tetragonal GaFe15Ge4 [P4/mmm, no. 123]; r²SCAN; volume of the unit cell (Z = 1): 244.6 Å³
rhombohedral InRh3Mg3 [R-3m, no. 166]; r²SCAN; volume of the unit cell (hexagonal axes): 359.9 Å³; number of atoms in the cell: 21
monoclinic CuKRb2Cl6 [P21/c, no. 14]; r2SCAN+rVV10; volume of the unit cell (Z = 2): 563.2 Å³
tetragonal ZnMgS2 [P-4m2, no. 115]; GGA-PBEsol; volume of the unit cell: 83.17 Å³; number of atoms in the cell: 4
orthorhombic Al3NiRu2 [Cmmm, no. 65]; GGA-PBEsol; volume of the unit cell (12 atoms): 153.4 Å³
rhombohedral Tl3AsS3 [R3m, no. 160]; GGA-PBEsol; volume of the unit cell (hexagonal axes): 539.0 Å³; number of atoms in the cell: 21
RuNiGe4 [R-3m]; GGA-PBE; volume of the unit cell (hexagonal axes): 303.3 Å³; number of atoms in the cell: 18
triclinic Fe9Li10O19 [P-1, no. 2]; r2SCAN+U; volume of the unit cell (Z = 1): 340.5 Å³
triclinic Mo2Ba5N7 [P-1, no. 2]; r²SCAN; volume of the unit cell: 570.9 Å³; number of atoms in the cell: 28
CsCl-type ZnZr; PET-OMAD-S (machine-learned potential); volume of the unit cell (2 atoms): 35.66 Å³
orthorhombic PdPt3Fe4 [Cmmm, no. 65]; EAM (force field); volume of the unit cell: 206.5 Å³; number of formula units Z: 2; volume per atom: 12.91 Å³
TiGa7 [Fm-3m]; optB88-vdW; volume of the unit cell: 557.5 Å³; number of atoms in the cell: 32
monoclinic N2Se3O [Cc, no. 9]; rVV10 (remark: doubtful: two programs disagree under rVV10); volume of the unit cell (Z = 4): 472.0 Å³; volume per atom: 19.67 Å³
triclinic C13H14FNO2S2Si [P-1, no. 2]; r2SCAN+rVV10; volume of the unit cell (Z = 2): 737.8 Å³; volume per atom: 10.85 Å³
tetragonal TiZnCu2S4 [I-42m, no. 121]; HSE; volume of the unit cell (16 atoms): 307.5 Å³
tetragonal AlCd2AuTe4 [I-42m, no. 121]; GGA-PBEsol; volume of the unit cell: 508.5 Å³; number of atoms in the cell: 16
monoclinic NiHgCsCl6 [C2, no. 5]; r2SCAN+U+rVV10; volume of the unit cell (Z = 2): 559.6 Å³; volume per atom: 31.09 Å³
tetragonal ZnMgTe2 [P-4m2, no. 115]; GGA-PBE; volume of the unit cell: 128.0 Å³; number of formula units Z: 1
orthorhombic Mo3Ru2Nb [Amm2, no. 38]; r²SCAN; volume of the unit cell: 184.6 Å³; number of formula units Z: 2
triclinic NbBiSb2Te6 [P1, no. 1]; r2SCAN+rVV10; volume of the unit cell: 2552 Å³; number of atoms in the cell: 80; volume per atom: 31.90 Å³
tetragonal Cd2Cs3F7 [I4/mmm, no. 139]; r2SCAN+rVV10; volume of the unit cell: 464.6 Å³; number of atoms in the cell: 24; volume per atom: 19.36 Å³
tetragonal Al2Mo2Ti3Sc [P-4m2, no. 115]; GGA-PBEsol; volume of the unit cell: 129.0 Å³; number of atoms in the cell: 8
Cr4Sn3Ru(PO4)8 [Cm]; HSE; volume of the unit cell (Z = 2): 1131 Å³
trigonal Sc2Sn2Te5 [P-3m1, no. 164]; rVV10; volume of the unit cell: 290.3 Å³; number of atoms in the cell: 9; volume per atom: 32.25 Å³
rhombohedral In2TeSe [R3m, no. 160]; DFT-LDA; volume of the unit cell (hexagonal axes, 12 atoms): 367.2 Å³
rhombohedral NbSc2KO6 [R3, no. 146]; GGA-PBEsol; volume of the unit cell (hexagonal axes): 378.9 Å³; number of formula units Z: 3
A15 Mo3Pt [Pm-3n]; GGA-PBEsol; volume of the unit cell (Z = 2): 121.8 Å³; volume per atom: 15.23 Å³
monoclinic Ga2Zr4S [C2/m, no. 12]; r²SCAN; volume of the unit cell (14 atoms): 273.3 Å³
orthorhombic magnesium silicon nitride [Pna21, no. 33]; PET-OMat-S+D3(BJ) (machine-learned potential); volume of the unit cell (Z = 4): 169.2 Å³; volume per atom: 10.58 Å³
tetragonal tricobalt boride [I4/mcm, no. 140]; r²SCAN; volume of the unit cell: 591.4 Å³; number of formula units Z: 16; volume per atom: 9.240 Å³
cubic SnAuPd [F-43m, no. 216]; revTPSS; volume of the unit cell: 245.5 Å³; number of formula units Z: 4
BaNaSF [P4/nmm]; r²SCAN; volume of the unit cell (Z = 2): 179.9 Å³; volume per atom: 22.49 Å³